Q: What does r²SCAN+rVV10 give for FeTaSe2 (P21/c)?
A: The sizes of spin moments (with spin-orbit coupling, Fe) is 2.39 μB and the sizes of spin moments (with spin-orbit coupling, Ta) is 0.25 μB.

Task: estimate the r2SCAN meta-GGA result for NiPt6Zn5 (Immm).
Answer: sizes of spin moments (with spin-orbit coupling, Ni) 0.90 μB

Task: estimate the r²SCAN+U+rVV10 result for Cs4MnSb2Br12 (R-3m).
Answer: sizes of spin moments (with spin-orbit coupling, Mn) 4.51 μB

Task: estimate the r²SCAN+U+rVV10 result for K2VI5 (C2).
Answer: sizes of spin moments (with spin-orbit coupling, V) 2.01 μB

Q: What does r2SCAN meta-GGA give for MnNi4Sn (C2/m)?
A: The sizes of spin moments (with spin-orbit coupling, Mn) is 3.55 μB.

Q: What does r2SCAN meta-GGA give for RhPd5Pt6 (Immm)?
A: The sizes of spin moments (with spin-orbit coupling, Rh) is 0.84 μB, the sizes of spin moments (with spin-orbit coupling, Pt) is 0.20 μB and the net spin moment (with spin-orbit coupling) is 2.87 μB per formula unit.

Task: estimate the r²SCAN+rVV10 result for Eu2IBr3 (P63mc).
Answer: sizes of spin moments (with spin-orbit coupling, Eu) 6.87 μB and net spin moment (with spin-orbit coupling) 13.96 μB per formula unit

Task: estimate the r2SCAN meta-GGA result for NpFe2Si2 (I4/mmm).
Answer: sizes of spin moments (with spin-orbit coupling, Np) 3.35 μB and sizes of spin moments (with spin-orbit coupling, Fe) 2.25 μB

Q: What does r2SCAN meta-GGA give for Na2CaPuO4 (P2/m)?
A: The sizes of spin moments (with spin-orbit coupling, Pu) is 3.34 μB.

Task: estimate the r2SCAN meta-GGA result for MnPd14Au (P4/mmm).
Answer: sizes of spin moments (with spin-orbit coupling, Mn) 4.24 μB and net spin moment (with spin-orbit coupling) 8.36 μB per formula unit

Q: What does r²SCAN+rVV10 give for AuSb2H4F16 (P-1)?
A: The sizes of spin moments (with spin-orbit coupling, Au) is 0.59 μB and the net spin moment (with spin-orbit coupling) is 0.95 μB per formula unit.

Task: estimate the r2SCAN meta-GGA result for K2Li2US4 (C2/m).
Answer: sizes of spin moments (with spin-orbit coupling, U) 1.77 μB and net spin moment (with spin-orbit coupling) 1.87 μB per formula unit